First-principles data

formula; space group; theory; result
Ba3 Cr2 Np1 O9; P-3m1; r²SCAN+U shifted to the HSE06 gap; "computed optical absorption onset relative to Eg 0.06 eV; energy at which direct absorption first reaches 10 per micrometre 2.89 eV; direct optical absorption coefficient α at λ = 589 nm 0.00 per μm; η_max of an ideal 0.5 μm thick solar cell (direct transitions only) 7.3 %"
Mg3 Rh1 Sn2; Immm; r2SCAN; "second-order elastic constant C11 93.8 GPa; second-order elastic constant C12 50.7 GPa; second-order elastic constant C13 62.6 GPa; second-order elastic constant C22 105 GPa; second-order elastic constant C23 27.0 GPa; second-order elastic constant C33 132 GPa"